DFT results

AlTaP2N6 in C2/c was studied in r²SCAN, where its cell volume equals 419.2 Å³ and its number of formula units Z equals 4.

Within r²SCAN, Pd2Ag2Al in I4/mmm is found to have a unit cell volume (Z = 2) of 155.1 Å³ and a volume per atom of 15.51 Å³.

Within PET-MAD-S 1.6 (machine-learned potential), Al3BP4 in Amm2 is found to have a unit cell volume (16 atoms) of 292.7 Å³.

Within HSE06, Mg4InO4N in I4/m is found to have a unit cell volume of 202.4 Å³, a number of formula units Z of 2 and a volume per atom of 10.12 Å³.

BaNdAgS3 in Cmcm was studied in r2SCAN+rVV10, where its cell volume V equals 603.6 Å³ and its number of formula units Z equals 4.

LiLu2AgO4 in P-3m1 was studied in r2SCAN+rVV10, where its cell volume V (Z = 1) equals 107.4 Å³ and its volume per atom equals 13.42 Å³.

Within r²SCAN, Ti6BiSb in Pm-3 is found to have a unit cell volume (Z = 1) of 146.3 Å³ and a volume per atom of 18.29 Å³.

Li2O in Pn-3m was studied in SevenNet-0 (machine-learned potential), where its volume of the conventional unit cell equals 75.38 Å³, its number of atoms in the cell equals 6 and its volume per atom equals 12.56 Å³.

Within r²SCAN, FePd6Bi in P4/mmm is found to have a cell volume V (Z = 1) of 126.4 Å³.

InGaAl2N4 in I-42m was studied in GGA-PBEsol, where its volume of the conventional unit cell equals 188.7 Å³ and its number of formula units Z equals 2.

Within HSE06, RbAl3GeSb2 in Ama2 is found to have a cell volume of 836.6 Å³ and a number of formula units Z of 4.

Within r²SCAN, Ag8Hg3Ge4WO16 in P1 is found to have a unit-cell volume (32 atoms) of 482.9 Å³.

Within HSEsol, LiBa24Sb6I29 in P1 is found to have a conventional cell volume (60 atoms) of 2959 Å³.

Within WC, Rb4SSe in P4/mmm is found to have a cell volume V of 239.6 Å³ and a number of formula units Z of 1.

Ta3Ti2W3 in Immm was studied in GGA-PBEsol, where its unit cell volume equals 263.7 Å³ and its number of atoms in the cell equals 16.

Within SOGGA, MnCo in Pmma is found to have a conventional cell volume (4 atoms) of 39.63 Å³.

Ba2IrH5 in I4mm was studied in HSE12s, where its unit cell volume (Z = 2) equals 259.2 Å³.

Within PBE+D3(BJ), Mg2Sb2Te5 in P-3m1 is found to have a unit-cell volume (9 atoms) of 259.0 Å³ and a volume per atom of 28.78 Å³.

Within r²SCAN, CsRbTl2F4 in I4/mmm is found to have a volume of the conventional unit cell of 328.0 Å³ and a number of formula units Z of 2.

TlYNi2O7 in Imma was studied in r2SCAN+U, where its volume of the unit cell (Z = 4) equals 471.7 Å³.

Within GGA-PBEsol, cubic SrF2 is found to have a unit cell volume (Z = 4) of 191.6 Å³.

CrHfS3 in Pna21 was studied in r²SCAN, where its unit-cell volume equals 387.6 Å³ and its number of formula units Z equals 4.

Within r2SCAN+rVV10, NpBr2Cl2 in Cmmm is found to have a unit cell volume (Z = 2) of 316.3 Å³.

LaNi2Ge2 in I4/mmm was studied in LDA, where its unit cell volume equals 164.0 Å³, its number of atoms in the cell equals 10 and its volume per atom equals 16.40 Å³.